First-principles data

magnesium cadmium sulfide MgCd2S3 (space group Imm2, no. 44), holes | r2SCAN+SOC | absolute Seebeck coefficient S(T = 300 K) at doping level N = 1e+18 cm⁻³: 570 μV K⁻¹ | absolute Seebeck coefficient S(T = 300 K) at doping level N = 1e+19 cm⁻³: 376 μV K⁻¹ | absolute Seebeck coefficient S(T = 300 K) at doping level N = 1e+20 cm⁻³: 206 μV K⁻¹ | absolute Seebeck coefficient S(T = 300 K) at doping level N = 1e+21 cm⁻³: 87 μV K⁻¹
amorphous Si oxynitride with 25% N | r2SCAN+rVV10 (remark: a learned potential made the glass; the cells have voids; this method failed its lab check; its conductivities tend to be low) | thermal conductivity at 600 K from Allen-Feldman theory: 1.18 W m⁻¹ K⁻¹
Er(OH)2Cl (space group P21/m), holes | r2SCAN+SOC | absolute Seebeck coefficient S(T = 900 K) at doping level N = 1e+18 cm⁻³: 749 μV K⁻¹ | absolute Seebeck coefficient S(T = 900 K) at doping level N = 1e+19 cm⁻³: 551 μV K⁻¹ | absolute Seebeck coefficient S(T = 900 K) at doping level N = 1e+20 cm⁻³: 355 μV K⁻¹ | absolute Seebeck coefficient S(T = 900 K) at doping level N = 1e+21 cm⁻³: 177 μV K⁻¹
CsK2Sc(PO4)2 (space group P-3m1, no. 164), at 300 kelvin | r²SCAN | third- to second-order force ratio F3/F2 in percent at classical thermal displacements: 14
KCdSeF (space group P6_3mc, no. 186) | r2SCAN+rVV10 | calculated smallest direct gap: 2.02 eV
Mn-Ni-Pt compound MnNi4Pt5 (space group Pmmm, no. 47) | r²SCAN | ρλ figure of merit along the worst transport axis: 13.0 ×10⁻¹⁶ Ω m² | degree of transport spin polarisation: 32 %
barium titanium molybdenum oxide Ba3Ti2MoO9 (space group C2/m, no. 12) | r2SCAN+U | maximum local spin magnetic moment μ_spin within a sphere: 1.04 Bohr magnetons
Ca-Ag compound CaAg3 (space group P6_3/mmc, no. 194) | r²SCAN | Vzz at the Ca nucleus: -0.28 ×10²¹ V/m² | quadrupole asymmetry parameter for calcium: 0.00 | Ca quadrupolar coupling constant CQ (absolute value): 0.273 MHz | highest Ca NQR frequency: 0.058 MHz | Vzz at the Ag nucleus: 3.08 ×10²¹ V/m² | quadrupole asymmetry parameter for silver: 0.40
P-copper(I) tetrathiomolybdate, at 300 kelvin | r2SCAN+rVV10 | median group velocity of heat-carrying phonons along the direction of lowest thermal conductivity: 1.3 km/s | median lifetime of heat-carrying phonons along the direction of lowest thermal conductivity: 34 ps
LiCl·H2O (space group Cmcm, no. 63), V_{Cl}, in the growth limit that most favours this defect | r2SCAN with HSE06 band edges | formation energy E_f of the defect with charge +1 for a Fermi level at the top of the valence band: -2.33 eV | formation energy E_f of the defect with charge -1 for a Fermi level at the top of the valence band: 6.54 eV
SrCaOTe (space group P4/nmm, no. 129) | r²SCAN | density-of-states mass of conduction electrons: 0.43 m₀ | electron effective density of states (Nc) at 300 K: 7.2e+18 cm^-3 | energy distance from the lowest conduction band to the next: 0.61 eV | hole effective mass mp*: 0.76 m₀ | valence band DOS mass: 2.3 m₀ | hole effective density of states (Nv) at 300 K: 8.9e+19 cm^-3
La-Pd-Au compound La8Pd5Au (space group I-4, no. 82) | r²SCAN | La–Pd nearest-neighbor distance: 2.91 Å | La–Au nearest-neighbor distance: 3.03 Å
Ni3RhZn (space group P21/m) | r²SCAN | number of electrons in occupied 3d states per Ni atom: 8.8 | centroid of the occupied Ni 3d PDOS (EF = 0): -2.01 eV | number of electrons in occupied 4d states per Rh atom: 8.5 | centroid of the occupied Rh 4d PDOS (EF = 0): -2.88 eV | number of electrons in occupied 3d states per Zn atom: 10 | centroid of the occupied Zn 3d PDOS (EF = 0): -7.30 eV
tetragonal TeO2 (101) with a tetragonal Ti4O5 (001) overlayer | r2SCAN+rVV10 with HSE06 band edges (remark: this method failed a lab check: a barrier's change between two metals on one substrate) | electron Schottky barrier: 1.31 eV | hole Schottky barrier: 2.82 eV
silver tin selenide Ag2SnSe3 (space group Imm2, no. 44) | r2SCAN+SOC (remark: The undoped crystal's own electrons and holes change the coefficient by 10 μV/K or more up to 10²⁰ per cm³ at 300 K, up to 10²⁰ at 600 K and up to 10²⁰ at 900 K, and the second set's often at heavier doping and lower temperature too. Those values, of which some even have their sign reversed, hang on the overlap, and on giving electrons and holes the same relaxation time. r2SCAN can close a real gap) | intrinsic Seebeck coefficient along the c axis at 300 K: -39 μV K⁻¹ | intrinsic Seebeck coefficient along the c axis at 600 K: -42 μV K⁻¹ | intrinsic Seebeck coefficient along the c axis at 900 K: -27 μV K⁻¹
2-MnP4 (space group P-1), As on P's site, site 2i at 0.3 0.65 0.42 | r2SCAN with HSE06 band edges | photoluminescence linewidth at 300 K for recombination of a valence-band hole with the defect in charge state -1: 0.36 eV